Simulation summary

HSE predicts that W2MoNi (space group No. 123) has an elastic-constant Debye temperature T_D of 272.6 K.
GAM gives Ta2CrCo (space group No. 225) an elastic-constant Debye temperature T_D of 382.8 K.
GGA-PBEsol predicts that Rb2InBiI6 (space group No. 146) has an elastic-constant Debye temperature T_D of 91.39 K.
GGA-PBEsol gives BaP2HfO6 (space group No. 148) an elastic-constant Debye temperature T_D of 357.0 K.
LDA gives KBrCl2 (space group No. 166) an elastic-constant Debye temperature T_D of 167.9 K.
r²SCAN gives YWN3 (space group No. 11) an elastic-constant Debye temperature T_D of 346.1 K.
GGA-PBEsol predicts that Mg3Cd3S5Se (space group No. 156) has an elastic-constant Debye temperature T_D of 247.5 K.
HSE predicts that CsKRb2Mg4Bi4 (space group I4mm) has an elastic-constant Debye temperature T_D of 156.3 K.